| Formula | Symmetry | System | Theory | Remark | Result |
|---|---|---|---|---|---|
| Ti3WN4 | Pm-3m, No. 221 | - | r2SCAN meta-GGA | - | crystallographic density Dx 8.28 g/cc; cohesive energy Ec 6.59 eV atom⁻¹; Fermi-level density of states 0.49 per eV per atom |
| NaEuPO4 | Cmcm | - | r2SCAN meta-GGA | - | volume per atom 14 A^3/atom |
| hexagonal Y2O2S | P-3m1 | - | r2SCAN meta-GGA | - | electron DOS mass mde 1.1 m_e; Nc at 300 K 2.9e+19 cm^-3; energy distance from the lowest conduction band to the next 2.03 eV; hole effective mass mh* 1.1 m_e; mdh* 3.1 m_e; hole effective density of states (Nv) at 300 K 1.4e+20 cm^-3 |
| EuNi5In | R-3m | - | r2SCAN meta-GGA | - | unscreened free-electron (Drude) plasma energy 2.92 eV; lowest principal unscreened plasma frequency 2.36 eV; energy of the lowest-lying plasmon 12.21 eV; plasmonic figure of merit −ε′/ε″ at 633 nm 0.40; opaque-surface solar absorptance α_sol 35 %; T_lum (film thickness 10 nm) 25 % |
| Cs2PdC2 | P-3m1, No. 164 | - | r2SCAN meta-GGA | - | energy offset between the first and second valence bands 0.00 eV |
| Ni2InSbO6 | R3, No. 146 | at 300 K | r2SCAN+U | - | cubic anharmonic force as a percentage of the harmonic force at classical thermal displacements 14; percent of heat-carrying phonon scattering due to four-phonon processes 3; off-diagonal contribution to lattice thermal conductivity in percent 2 |
| BaSrAuAg | F-43m, No. 216 | - | HSE06 hybrid DFT | - | bulk modulus K 29 GPa |
| Ti4Al5 | I4/mmm, No. 139 | - | PBEsol+DMFT | - | calculated VBM–CBM gap 0.0 eV |
| barium zinc oxide | Cmcm, No. 63 | at 600 K | r2SCAN meta-GGA | - | frequency ω at which the normalized cumulative κL reaches 50% 55 1/cm; frequency ω at which the normalized cumulative κL reaches 90% 212 1/cm |
| Sc2CSb | P63/mmc, No. 194 | - | r2SCAN meta-GGA | - | average interband ε₂ between 800 and 2500 nm 25 |
| LaRu3Si2 | P6/mmm | - | r2SCAN meta-GGA | - | Ru NQCC (absolute value) 83.2 MHz; highest Ru NQR frequency 22.7 MHz; Vzz at the Si nucleus -0.05 ×10²¹ V/m²; η of the EFG at Si 0.00 |
| Cu2FeSe4 | Imma, No. 74 | - | r2SCAN meta-GGA | - | NN Cu–Se separation 2.36 Å; NN Fe–Se separation 2.43 Å |
| Ta4Pt5Sn5 | I-4 | - | r2SCAN meta-GGA | - | Vzz at the Ta nucleus 3.43 ×10²¹ V/m²; η of the EFG at Ta 0.47; Ta NQCC (absolute value) 263 MHz; highest Ta NQR frequency 55.1 MHz |
| Co2Ga2Al | P-3m1, No. 164 | - | r2SCAN meta-GGA | - | shear modulus 78 GPa; Young's modulus 193 GPa |
| AgScS2 | P-3m1, No. 164 | holes | r2SCAN+SOC | The undoped crystal's own electrons and holes change the coefficient by 10 μV/K or more up to 10¹⁸ per cm³ at 900 K, and the second set's often at heavier doping and lower temperature too. Those values hang on the gap, and on giving electrons and holes the same relaxation time. r2SCAN usually makes a gap too narrow. HSE06 gives these bands a gap of 1.91 eV | largest ratio of power factor to scattering time at 300 K 48 ×10¹⁰ W/(m K² s); largest ratio of power factor to scattering time at 600 K 110 ×10¹⁰ W/(m K² s); largest ratio of power factor to scattering time at 900 K 170 ×10¹⁰ W/(m K² s) |
| C2H3N3S | P21/c, No. 14 | - | r2SCAN+rVV10 | - | average QTAIM charge of C 0.77 e; average QTAIM charge of H 0.38 e; average QTAIM charge of N -0.98 e; average QTAIM charge of S 0.25 e |
| NbIrZn | Cmcm, No. 63 | - | r2SCAN meta-GGA | - | imaginary part of the dielectric constant due to interband transitions at 0.5 eV 27; imaginary part of the dielectric constant due to interband transitions at 0.75 eV 30; imaginary part of the dielectric constant due to interband transitions at 1 eV 30; imaginary part of the dielectric constant due to interband transitions at 1.25 eV 25; imaginary part of the dielectric constant due to interband transitions at 1.5 eV 25; imaginary part of the dielectric constant due to interband transitions at 2 eV 22 |
| Sn2H6Cl5SeTa | Cmc21, No. 36 | - | rVV10 | without LO-TO splitting | highest phonon wavenumber at q = 0 (without LO–TO splitting) 1917 1/cm |
| Mg3TaN3 | Cmcm, No. 63 | +1% biaxial strain in the (100) plane | DFT (PBEsol) | - | softest optical mode frequency at q = 0 (negative if unstable) 29.34 1/cm |
| Hf3Cu | P4/mmm | - | r2SCAN meta-GGA | - | worst-axis resistivity scaling figure of merit ρ0 × λ 34.1 ×10⁻¹⁶ Ω m² |
| CH6N2 | P21/c | - | r2SCAN+rVV10 | - | energy above the convex hull 218 meV atom⁻¹; cohesive energy Ec 3.59 eV atom⁻¹; crystallographic density Dx 1.15 g/cc |
| LiMg7B16 | P6/mmm | - | r2SCAN meta-GGA | - | mean linear thermal expansion coefficient at 300 K within the full quasi-harmonic approximation (r2SCAN) 9.6 ×10⁻⁶ K⁻¹; percentage of the positive CTE contribution offset by negative-Grüneisen modes at 300 K (r2SCAN) 0.00 % |
| monoclinic Pt3Si (11-1) deposited on rhombohedral MgPSe3 (0001) | - | - | r2SCAN+rVV10 | - | shortest interatomic distance across the interface 2.30 Å; interface dipole potential step ΔV 0.20 eV |
| YRuIr2B | P4/mmm, No. 123 | - | r2SCAN meta-GGA | - | N(EF) including spin-orbit coupling 0.32 per eV per atom; E_coh with spin-orbit coupling 6.44 eV atom⁻¹ |